Computed values

| Formula | Symmetry | Method | Remark | Result |
|---|---|---|---|---|
| Rb12GaGe4TaS18 | Cm | r2SCAN+rVV10 | - | magnetic moment per formula unit 0.00 μB |
| Ba2 Lu1 O6 Ru1 | Fm-3m, No. 225 | DFT (r2SCAN) | not the ground state | total magnetic moment per formula unit 3.0 μB |
| FeOF (iron(III) oxyfluoride) | Pmn2<sub>1</sub>, No. 31 | DFT (PBEsol) | - | magnetic moment 0.00 μB per formula unit |
| cubic perovskite caesium cadmium fluoride | Pm-3m, No. 221 | r2SCAN0 | - | total magnetic moment 0.00 μB/formula unit |
| Ca1 Na6 S3 Se1 | P6<sub>3</sub>mc, No. 186 | DFT (r2SCAN) | - | total magnetic moment 0.00 μB/formula unit |
| La4Mg3Fe | P4/mmm | DFT (r2SCAN) | - | net moment per formula unit 0.00 μB |
| As2 Ba1 Cu2 K1 | P-3m1, No. 164 | DFT (r2SCAN) | - | M<sub>tot</sub> 0.00 μB per formula unit |
| Fe1 S4 V2 | P1, No. 1 | DFT (r2SCAN) | - | total spin moment 0.00 μB/formula unit |
| TlOF (thallium(III) oxide fluoride) | Pnma, No. 62 | DFT (r2SCAN) | - | total magnetic moment per formula unit 0.00 μB |
| B1 Co1 Mn1 | Ima2, No. 46 | PBEsol+SOC | - | total magnetic moment 2.87 μB per formula unit |
| Ba2 Np1 S6 Sb1 | P4/mmm, No. 123 | r2SCAN+rVV10 | - | total magnetic moment 0.00 μB per formula unit |
| Ba4SrHf5O15 | R-3m | DFT (r2SCAN) | - | net moment per formula unit 0.00 μB |
| Cd1 Na2 Se2 | C2/c, No. 15 | hybrid DFT (HSE06) | - | net magnetisation per formula unit 0.00 Bohr magnetons |
| Cs3Au2I | Cmmm | r2SCAN+rVV10 | - | M<sub>tot</sub> 0.00 μB per formula unit |
| Mn1 O2 Sr2 Te2 Zn1 | Cm, No. 8 | r2SCANh | - | M<sub>tot</sub> 0.00 μB per formula unit |
| CrSn2O6 | P21/c | r2SCAN+U+rVV10 | the magnetic order is undecided | net moment per formula unit 2.00 μB |
| I6 Na1 Rb2 U1 | P2<sub>1</sub>/c, No. 14 | r2SCAN+U | - | total spin moment 3.0 μB/formula unit |
| AgScSe2 | R3m | r2SCAN+rVV10 | - | net moment per formula unit 0.00 μB |
| Ca3 O6 S1 | R-3, No. 148 | DFT (r2SCAN) | - | total magnetic moment 0.00 μB per formula unit |
| Ti2RuAl3 | P63/mmc | DFT (r2SCAN) | - | net moment per formula unit 0.63 μB |
| Cr1 Rh2 Sn1 | Fm-3m, No. 225 | DFT (PBEsol) | - | M<sub>tot</sub> 3.87 μB per formula unit |
| N1 Pd1 Zr3 | I4/mcm, No. 140 | r2SCAN+rVV10 | - | total spin moment 0.00 μB/formula unit |
| Ga3 Mg3 Ni1 | P-62m, No. 189 | DFT (r2SCAN) | - | total spin moment 0.00 μB/formula unit |
| Au1 Be2 W2 | P4/mbm, No. 127 | DFT (r2SCAN) | - | total magnetic moment per formula unit 0.00 μB |
| Al1 Be4 Ir1 | F-43m, No. 216 | r2SCAN+rVV10 | - | net magnetic moment 0.00 μB/formula unit |
| Bi2RuFeO6 | Cm | DFT (PBE) | another spin order may be lower | net magnetic moment 5.81 μB/formula unit |
| Ca16 Hf15 O48 Te1 | P-1, No. 2 | DFT (PBEsol) | - | net moment 0.00 μB/formula unit |
| Ba2Sr2Mn2O7 | P21/c | PBE+U | - | total spin moment 0.00 μB/formula unit |
| Ge1 I3 Na1 | Cmc2<sub>1</sub>, No. 36 | r2SCAN+rVV10 | - | magnetic moment 0.00 μB/formula unit |
| cubic germanium(II) telluride | - | r2SCAN+D4 | - | total magnetic moment 0.00 μB/formula unit |
| Li3Ba2NbN4 | C2/c | DFT (r2SCAN) | - | magnetic moment 0.00 μB/formula unit |
| As2 In2 Sr1 | P6<sub>3</sub>/mmc, No. 194 | r2SCAN+rVV10 | - | net moment 0.00 μB/formula unit |